Calculated properties

- tetragonal Ta$_{2}$Bi$_{2}$SrO$_{9}$, $\mathrm{V_{O}}^{0}$ center, Wyck. 4d, frac. coords [0, 0.5, 0.25], O-rich regime: r²SCAN ΔE$_{f}$ without atomic relaxation 4.39 eV, change in net magnetisation 0.0 μB